Formula	Space group	Method	Result
Chevrel-phase MnMo6Se8	R-3	r2SCAN	electrons per atom (filled shells, Mn 3d) 5.3; band centre from the Fermi level (filled shells, Mn 3d) -4.01 eV; electrons per atom (filled shells, Mo 4d) 5.2; band centre from the Fermi level (filled shells, Mo 4d) -2.44 eV; electrons per atom (filled shells, Se 4p) 4.5; band centre from the Fermi level (filled shells, Se 4p) -3.42 eV
RbC10	Im-3	r2SCAN	electrons per atom (filled shells, Rb 4p) 6.0; band centre from the valence band top (filled shells, Rb 4p) -12.58 eV; electrons per atom (filled shells, C 2p) 3.0; band centre from the valence band top (filled shells, C 2p) -6.88 eV